Calculated properties

Compound, Space group, System, Functional, Remark, Result
CsKRb2Mg4Bi4, I4mm, -, r2SCAN, -, min. optical phonon freq. at Γ (imag. as negative) 50.22 cm⁻¹
ScAl3N4, Cm, -, r2SCAN, -, specific heat (300 K) 0.714 J g⁻¹ K⁻¹
Hf3ZnC2, P63/mmc, -, r2SCAN, -, Hf 5d PDOS per atom integrated over occupied states 2.9; Zn 3d PDOS per atom integrated over occupied states 9.9; band center ε_3d − EF of occupied Zn states -6.84 eV; C 2p PDOS per atom integrated over occupied states 3.4; band center ε_2p − EF of occupied C states -3.28 eV
V2La3N6, No. 139, -, r2SCAN, -, intraband plasma frequency 2.60 eV; √⟨v_F²⟩ 3.57 ×10⁵ m/s; ρλ 31.5 ×10⁻¹⁶ Ω m²; minimum plasma frequency 0.69 eV; maximum plasma frequency 3.14 eV; ρλ along the most favorable axis 22.1 ×10⁻¹⁶ Ω m²
PdLi2O2, No. 71, -, r2SCAN, -, vibrational free energy at 50 K 70 meV per atom; vibrational free energy at 100 K 69 meV per atom; vibrational free energy at 200 K 62 meV per atom; vibrational free energy at 298 K 48 meV per atom; vibrational free energy at 600 K -30 meV per atom; vibrational free energy at 1000 K -188 meV per atom
TiC (100)/ML WSSe (Se side down) contact, -, -, r²SCAN+rVV10 with HSE06 band edges, "this method failed a lab check: a barrier's change between two contacts, against spectra", electron Schottky barrier 1.195 eV; hole Schottky barrier 0.735 eV
Bi2Ir, No. 14, -, r²SCAN+SOC, "The undoped crystal's own electrons and holes change the coefficient by 10 μV/K or more up to 10²⁰ per cm³ at 300 K, up to 10²⁰ at 600 K and up to 10²¹ at 900 K, and the second set's often at heavier doping and lower temperature too. Those values, of which some even have their sign reversed, hang on the overlap, and on giving electrons and holes the same relaxation time. HSE06 gives these bands a gap of 0.07 eV", undoped conductivity σ divided by scattering time τ at 300 K 3.1 ×10¹⁸ per Ω m s; undoped conductivity σ divided by scattering time τ at 600 K 6.4 ×10¹⁸ per Ω m s; undoped conductivity σ divided by scattering time τ at 900 K 12 ×10¹⁸ per Ω m s
In2K3RbI6, No. 12, -, r²SCAN+rVV10, -, magnitude of e²qQ/h at the In site 4.09 MHz; highest-frequency In NQR line 0.671 MHz
In2ZrF6, C2/m, -, r²SCAN+rVV10, -, cell volume per atom 18.2 Å³ per atom
Pd2UGe2, No. 139, -, LDA, -, formation enthalpy -0.41 eV/atom
NaW2O9As, No. 19, "O vacancy defect (Vac_O), Wyckoff position 4a (0.1, 0.75, 0.2)", r²SCAN with HSE06 band edges, further charges may be stable, transition level ε(2+/0) measured from the VBM 2.37 eV; transition level ε(2+/0) measured down from the CBM 0.85 eV
C32H32N6O2, P-1, -, r²SCAN+rVV10, -, average partial charge on carbon by Bader partitioning 0.22 e; average partial charge on hydrogen by Bader partitioning 0.09 e; average partial charge on oxygen by Bader partitioning -1.24 e; average partial charge on nitrogen by Bader partitioning -1.24 e
dravite (NaMg3Al6Si6O31B3H4), -, -, r2SCAN, -, highest linear electro-optical (Pockels) coefficient 1.03 pm/V; largest EO figure of merit n³r 4.27 pm/V; maximum electro-optic figure of merit n³r/ε (ε along the field) 0.79 pm/V
CaAg2K2Cl6, No. 12, -, r²SCAN+rVV10, -, average partial charge on potassium by Bader partitioning 0.87 e; average partial charge on silver by Bader partitioning 0.56 e; average partial charge on calcium by Bader partitioning 1.59 e; average partial charge on chlorine by Bader partitioning -0.74 e
Mg3Pd2AgIn3, P-62m, -, r2SCAN, -, In 5p PDOS per atom integrated over occupied states 2.7; band center ε_5p − EF of occupied In states -3.06 eV
MgScTiCSn, No. 47, "uniaxial strain ∥ [010]: +2.25%, transverse dimensions constant", HSE03, -, electronic density of states near the Fermi level (within about 0.2 eV) 0.454 states/eV per atom; energy relative to the unstrained structure 4.949 meV per atom; uniaxial stress (tension positive) 4.090 GPa